Calculated properties

- Pt₅Ni₃ in No. 65: r2SCAN ΔE_hull 29 meV atom⁻¹, E_coh per atom 5.39 eV atom⁻¹, N(E_F) 1.18 per eV per atom, bare Sommerfeld coefficient 22.32 mJ/(mol K²), density 17.38 g/cm^3, formation enthalpy with spin-orbit coupling -0.088 eV atom⁻¹
- Ga₃CoY₂ in No. 8: r2SCAN ΔE_hull 58 meV atom⁻¹, E_coh per atom 4.16 eV atom⁻¹, N(E_F) 0.44 per eV per atom, bare Sommerfeld coefficient 6.24 mJ/(mol K²), density 6.33 g/cm^3
- IrYGe in No. 129: r2SCAN ΔE_hull 88 meV atom⁻¹, E_coh per atom 5.97 eV atom⁻¹, N(E_F) 0.40 per eV per atom, bare Sommerfeld coefficient 2.82 mJ/(mol K²), density 10 g/cm^3, formation enthalpy with spin-orbit coupling -0.917 eV atom⁻¹
- Ti₄C₂As in No. 63: r2SCAN ΔE_hull 31 meV atom⁻¹, E_coh per atom 6.26 eV atom⁻¹, N(E_F) 0.37 per eV per atom, bare Sommerfeld coefficient 6.02 mJ/(mol K²), density 5.37 g/cm^3